Simulation summary

When alpha-NiK₃O₂ is calculated with r2SCAN, the electron density-of-states effective mass is 6.8 m_e, the effective density of states for electrons at T = 300 K is 4.5e+20 cm^-3, the separation between the lowest conduction band and the next one of the same spin is 0.00 eV, the energy separation to the opposite-spin conduction band minimum is 0.54 eV, the hole DOS effective mass is 17 m_e and the hole effective density of states (Nv) at 300 K is 1.8e+21 cm^-3.

We ran r2SCAN on rubidium iridium fluoride (RbIrF₅) (C2/c, #15) and found that its electron density-of-states effective mass is 40 m_e, its effective density of states for electrons at T = 300 K is 6.4e+21 cm^-3, its separation between the lowest conduction band and the next one of the same spin is 0.00 eV, its hole eff. mass is 5.1 m_e, its hole DOS effective mass is 13 m_e and its hole effective density of states (Nv) at 300 K is 1.1e+21 cm^-3.

We ran r2SCAN on KTl2AgF8 (Pmmm) and found that its electron density-of-states effective mass is 0.52 m_e, its effective density of states for electrons at T = 300 K is 9.3e+18 cm^-3, its splitting between the lowest and second-lowest conduction bands is 2.09 eV, its hole eff. mass is 11 m_e, its hole DOS effective mass is 23 m_e and its hole effective density of states (Nv) at 300 K is 2.8e+21 cm^-3.

When strontium cobalt scandium oxide (Sr₆Co₃ScO₁₂) (P1, #1) is calculated with r²SCAN+U, the electron density-of-states effective mass is 18 m_e, the effective density of states for electrons at T = 300 K is 1.9e+21 cm^-3, the separation between the lowest conduction band and the next one of the same spin is 0.36 eV, the hole eff. mass is 11 m_e, the hole DOS effective mass is 6.9 m_e and the hole effective density of states (Nv) at 300 K is 4.5e+20 cm^-3.

When Ca4Al6CrO16 (I-4) is calculated with r2SCAN, the electron density-of-states effective mass is 9.2 m_e, the effective density of states for electrons at T = 300 K is 7e+20 cm^-3, the splitting between the lowest and second-lowest conduction bands is 0.06 eV, the hole eff. mass is 11 m_e, the hole DOS effective mass is 11 m_e and the hole effective density of states (Nv) at 300 K is 8.9e+20 cm^-3.

We ran r2SCAN on BaNaAsF₆ (P312, #149) and found that its electron density-of-states effective mass is 1.2 m_e, its effective density of states for electrons at T = 300 K is 3.3e+19 cm^-3, its splitting between the lowest and second-lowest conduction bands is 0.77 eV, its hole eff. mass is 6.2 m_e, its hole DOS effective mass is 8.9 m_e and its hole effective density of states (Nv) at 300 K is 6.7e+20 cm^-3.

We ran r²SCAN+U+rVV10 on francium lithium chromium chloride (Fr₂LiCrCl₆) (P3̄m1, #164) and found that its electron density-of-states effective mass is 11 m_e, its effective density of states for electrons at T = 300 K is 9.1e+20 cm^-3, its separation between the lowest conduction band and the next one of the same spin is 0.00 eV, its hole eff. mass is 8.1 m_e, its hole DOS effective mass is 8.2 m_e and its hole effective density of states (Nv) at 300 K is 5.9e+20 cm^-3.

We ran r²SCAN+rVV10 on UIBrF (R3m, #160) and found that its electron density-of-states effective mass is 1.1 m_e, its effective density of states for electrons at T = 300 K is 3.1e+19 cm^-3, its separation between the lowest conduction band and the next one of the same spin is 0.37 eV, its energy separation to the opposite-spin conduction band minimum is 0.65 eV, its hole eff. mass is 33 m_e and its hole DOS effective mass is 19 m_e.

We ran r2SCAN on Ba2DyNpO6 (C2/m) and found that its electron density-of-states effective mass is 9.8 m_e, its effective density of states for electrons at T = 300 K is 7.7e+20 cm^-3, its separation between the lowest conduction band and the next one of the same spin is 0.00 eV, its hole eff. mass is 10 m_e, its hole DOS effective mass is 9.4 m_e and its hole effective density of states (Nv) at 300 K is 7.2e+20 cm^-3.

When Ba2S3 (Cm) is calculated with r²SCAN+rVV10, the electron density-of-states effective mass is 3.7 m_e, the effective density of states for electrons at T = 300 K is 1.8e+20 cm^-3, the splitting between the lowest and second-lowest conduction bands is 0.55 eV, the hole eff. mass is 1.4 m_e, the hole DOS effective mass is 1.8 m_e and the hole effective density of states (Nv) at 300 K is 6.2e+19 cm^-3.

When bismuth nickel scandium oxide (BiNi₂ScO₆) (R3, #146) is calculated with r²SCAN+U, the electron density-of-states effective mass is 0.53 m_e, the effective density of states for electrons at T = 300 K is 9.8e+18 cm^-3, the separation between the lowest conduction band and the next one of the same spin is 2.68 eV, the energy separation to the opposite-spin conduction band minimum is 0.00 eV, the hole eff. mass is 5.1 m_e and the hole DOS effective mass is 13 m_e.

We ran r²SCAN+rVV10 on Cs2KCa2Br7 (I4/mmm) and found that its electron density-of-states effective mass is 0.38 m_e, its effective density of states for electrons at T = 300 K is 6e+18 cm^-3, its splitting between the lowest and second-lowest conduction bands is 0.31 eV, its hole eff. mass is 4.8 m_e, its hole DOS effective mass is 9.9 m_e and its hole effective density of states (Nv) at 300 K is 7.8e+20 cm^-3.

We ran r²SCAN+U+rVV10 on rubidium manganese bromide (RbMnBr₃) (P6₃cm, #185) and found that its electron density-of-states effective mass is 5.0 m_e, its effective density of states for electrons at T = 300 K is 2.8e+20 cm^-3, its separation between the lowest conduction band and the next one of the same spin is 0.00 eV, its hole eff. mass is 7.4 m_e, its hole DOS effective mass is 11 m_e and its hole effective density of states (Nv) at 300 K is 8.5e+20 cm^-3.

When LiBa2GaS4 (P21/m) is calculated with r²SCAN+rVV10, the electron density-of-states effective mass is 0.51 m_e, the effective density of states for electrons at T = 300 K is 9e+18 cm^-3, the splitting between the lowest and second-lowest conduction bands is 0.60 eV, the hole eff. mass is 0.82 m_e, the hole DOS effective mass is 1.5 m_e and the hole effective density of states (Nv) at 300 K is 4.8e+19 cm^-3.

When calcium zinc fluoride (CaZn₂F₆) (P3̄1m, #162) is calculated with r2SCAN, the electron density-of-states effective mass is 0.55 m_e, the effective density of states for electrons at T = 300 K is 1e+19 cm^-3, the splitting between the lowest and second-lowest conduction bands is 3.53 eV, the hole eff. mass is 5.4 m_e, the hole DOS effective mass is 8.4 m_e and the hole effective density of states (Nv) at 300 K is 6.1e+20 cm^-3.

When CaZnOSe (Pnma) is calculated with r2SCAN, the electron density-of-states effective mass is 0.26 m_e, the effective density of states for electrons at T = 300 K is 3.3e+18 cm^-3, the splitting between the lowest and second-lowest conduction bands is 1.21 eV, the hole eff. mass is 0.51 m_e, the hole DOS effective mass is 0.86 m_e and the hole effective density of states (Nv) at 300 K is 2e+19 cm^-3.

When BaMnSe₂O₈ (R3̄, #148) is calculated with r²SCAN+U, the electron density-of-states effective mass is 0.33 m_e, the effective density of states for electrons at T = 300 K is 4.7e+18 cm^-3, the separation between the lowest conduction band and the next one of the same spin is 1.27 eV, the energy separation to the opposite-spin conduction band minimum is 0.23 eV, the hole eff. mass is 7.3 m_e and the hole DOS effective mass is 7.6 m_e.

We ran r²SCAN+U on CoMnFeP₃O₁₂ (Pm, #6) and found that its electron density-of-states effective mass is 8.5 m_e, its effective density of states for electrons at T = 300 K is 6.3e+20 cm^-3, its separation between the lowest conduction band and the next one of the same spin is 0.07 eV, its energy separation to the opposite-spin conduction band minimum is 0.13 eV, its hole eff. mass is 1.9 m_e and its hole DOS effective mass is 3.5 m_e.

When RbLi₂B₃H₁₂ (P6₂22, #180) is calculated with r2SCAN, the electron density-of-states effective mass is 0.54 m_e, the effective density of states for electrons at T = 300 K is 9.9e+18 cm^-3, the splitting between the lowest and second-lowest conduction bands is 0.42 eV, the hole eff. mass is 2.1 m_e, the hole DOS effective mass is 2.4 m_e and the hole effective density of states (Nv) at 300 K is 9.3e+19 cm^-3.

When C₁₈H₃₂Cl₂N₁₂O₄Zn (P1̄, #2) is calculated with r²SCAN+rVV10, the electron density-of-states effective mass is 2.5 m_e, the effective density of states for electrons at T = 300 K is 9.6e+19 cm^-3, the splitting between the lowest and second-lowest conduction bands is 0.24 eV, the hole eff. mass is 14 m_e, the hole DOS effective mass is 9.8 m_e and the hole effective density of states (Nv) at 300 K is 7.7e+20 cm^-3.

When FrGa₃ intermetallic (I4̄m2, #119) is calculated with r2SCAN, the electron density-of-states effective mass is 0.37 m_e, the effective density of states for electrons at T = 300 K is 5.7e+18 cm^-3, the splitting between the lowest and second-lowest conduction bands is 0.69 eV, the hole eff. mass is 0.26 m_e, the hole DOS effective mass is 1.2 m_e and the hole effective density of states (Nv) at 300 K is 3.4e+19 cm^-3.

When silver platinum iodide (Ag₂PtI₆) (P3̄1m, #162) is calculated with r²SCAN+rVV10, the electron density-of-states effective mass is 4.6 m_e, the effective density of states for electrons at T = 300 K is 2.5e+20 cm^-3, the splitting between the lowest and second-lowest conduction bands is 0.00 eV, the hole eff. mass is 2.1 m_e, the hole DOS effective mass is 7.0 m_e and the hole effective density of states (Nv) at 300 K is 4.7e+20 cm^-3.

We ran r²SCAN+rVV10 on Li2PbPaBr8 (P-1) and found that its electron density-of-states effective mass is 10 m_e, its effective density of states for electrons at T = 300 K is 8e+20 cm^-3, its separation between the lowest conduction band and the next one of the same spin is 0.02 eV, its energy separation to the opposite-spin conduction band minimum is 0.34 eV, its hole DOS effective mass is 19 m_e and its hole effective density of states (Nv) at 300 K is 2.1e+21 cm^-3.

When TaScSi₂O₈ (I4̄m2, #119) is calculated with r2SCAN, the electron density-of-states effective mass is 4.5 m_e, the effective density of states for electrons at T = 300 K is 2.4e+20 cm^-3, the splitting between the lowest and second-lowest conduction bands is 1.05 eV, the hole eff. mass is 2.5 m_e, the hole DOS effective mass is 3.6 m_e and the hole effective density of states (Nv) at 300 K is 1.7e+20 cm^-3.

We ran r²SCAN+rVV10 on cadmium palladium bromide (Cd₂PdBr₈) (C2/m, #12) and found that its electron density-of-states effective mass is 8.3 m_e, its effective density of states for electrons at T = 300 K is 6e+20 cm^-3, its splitting between the lowest and second-lowest conduction bands is 0.13 eV, its hole eff. mass is 2.0 m_e, its hole DOS effective mass is 3.3 m_e and its hole effective density of states (Nv) at 300 K is 1.5e+20 cm^-3.

We ran r²SCAN+rVV10 on C₁₆H₁₈ (C2/c, #15) and found that its electron density-of-states effective mass is 3.5 m_e, its effective density of states for electrons at T = 300 K is 1.6e+20 cm^-3, its splitting between the lowest and second-lowest conduction bands is 0.00 eV, its hole eff. mass is 3.1 m_e, its hole DOS effective mass is 3.5 m_e and its hole effective density of states (Nv) at 300 K is 1.7e+20 cm^-3.

When LaKP₂Se₆ (P2₁/c, #14) is calculated with r²SCAN+rVV10, the electron density-of-states effective mass is 3.4 m_e, the effective density of states for electrons at T = 300 K is 1.6e+20 cm^-3, the splitting between the lowest and second-lowest conduction bands is 0.00 eV, the hole eff. mass is 2.6 m_e, the hole DOS effective mass is 3.1 m_e and the hole effective density of states (Nv) at 300 K is 1.3e+20 cm^-3.

When C₁₂H₆N₄ (P2₁/c, #14) is calculated with r²SCAN+rVV10, the electron density-of-states effective mass is 8.7 m_e, the effective density of states for electrons at T = 300 K is 6.5e+20 cm^-3, the splitting between the lowest and second-lowest conduction bands is 0.00 eV, the hole eff. mass is 11 m_e, the hole DOS effective mass is 9.7 m_e and the hole effective density of states (Nv) at 300 K is 7.6e+20 cm^-3.

We ran r²SCAN+rVV10 on CaC₂S₂O₆F₆ (R3̄, #148) and found that its electron density-of-states effective mass is 0.98 m_e, its effective density of states for electrons at T = 300 K is 2.4e+19 cm^-3, its splitting between the lowest and second-lowest conduction bands is 0.37 eV, its hole eff. mass is 9.4 m_e, its hole DOS effective mass is 18 m_e and its hole effective density of states (Nv) at 300 K is 1.9e+21 cm^-3.

We ran r²SCAN+rVV10 on rubidium cerium tin selenide (Rb₂CeSnSe₄) (P2/m, #10) and found that its electron density-of-states effective mass is 23 m_e, its effective density of states for electrons at T = 300 K is 2.7e+21 cm^-3, its splitting between the lowest and second-lowest conduction bands is 0.00 eV, its hole eff. mass is 1.2 m_e, its hole DOS effective mass is 2.2 m_e and its hole effective density of states (Nv) at 300 K is 8.4e+19 cm^-3.

When SnAcSbO₆ (P3̄1c, #163) is calculated with r2SCAN, the electron density-of-states effective mass is 0.39 m_e, the effective density of states for electrons at T = 300 K is 6e+18 cm^-3, the splitting between the lowest and second-lowest conduction bands is 1.09 eV, the hole eff. mass is 3.0 m_e, the hole DOS effective mass is 10 m_e and the hole effective density of states (Nv) at 300 K is 7.9e+20 cm^-3.

When cesium lithium neptunium bromide (CsLiNpBr₆) (P3̄1c, #163) is calculated with r²SCAN+rVV10, the electron density-of-states effective mass is 17 m_e, the effective density of states for electrons at T = 300 K is 1.7e+21 cm^-3, the separation between the lowest conduction band and the next one of the same spin is 0.00 eV, the hole eff. mass is 46 m_e, the hole DOS effective mass is 19 m_e and the hole effective density of states (Nv) at 300 K is 2.2e+21 cm^-3.